First-principles data

Crystal, Symmetry, Method, Result
D03-ordered AlFe3, -, HSE12s, volume per atom 13.2 Å³ per atom
ordered CaMg1.5Cd0.5, P63/mmc, r²SCAN, "ε″ (interband, 3 eV) 4.9; ε″ (interband, 5 eV) 3.2"